First-principles data

TiCo6Si6 [P6/mmm] | r2SCAN meta-GGA | Bader volume averaged over Ti sites 9.7 Å3 | Bader volume averaged over Co sites 11.1 Å3 | Bader volume averaged over Si sites 12.0 Å3